DFT results

Bi5 Hf1 La3 (space group P63/mcm) by r2SCAN+rVV10 → N_5d(E_F) of La in states/(eV·La atom) 0.23, N_4f(E_F) of La in states/(eV·La atom) 0.080, N_5d(E_F) of Hf in states/(eV·Hf atom) 0.42, N_6s(E_F) of Bi in states/(eV·Bi atom) 0.009, N_6p(E_F) of Bi in states/(eV·Bi atom) 0.31